Task: estimate the r2SCAN result for triclinic InSe₃ [P1, #1].
Answer: rms displacement along one axis (Se, 0 K) 5.0 pm, rms displacement along one axis (Se, 300 K) 15.4 pm, rms displacement along one axis (In, 0 K) 4.6 pm and rms displacement along one axis (In, 300 K) 15.6 pm

Q: What does r2SCAN give for orthorhombic InAlN₂ [Pna2₁, #33]?
A: The rms displacement along one axis (N, 0 K) is 5.0 pm, the rms displacement along one axis (N, 300 K) is 6.5 pm, the rms displacement along one axis (Al, 0 K) is 4.2 pm, the rms displacement along one axis (Al, 300 K) is 5.9 pm, the rms displacement along one axis (In, 0 K) is 3.3 pm and the rms displacement along one axis (In, 300 K) is 6.4 pm.